DFT results

Crystal & Symmetry & Functional & Formation energy [eV per atom] \\
\hline
orthorhombic Pr$_{4}$O$_{3}$I$_{4}$ & Pmm2, no. 25 & r²SCAN+rVV10 & -2.6 \\
monoclinic ordered Cs$_{0.5}$Rb$_{0.5}$FeI$_{4}$ & C2/m, no. 12 & r²SCAN+U+rVV10 & -0.8 \\
CuAu3Ga2Al2Te8 & P-4 & HSE06 & -0.4 \\
orthorhombic ScTiSbO$_{6}$ & Pna2$_{1}$, no. 33 & r²SCAN+rVV10 & -2.9 \\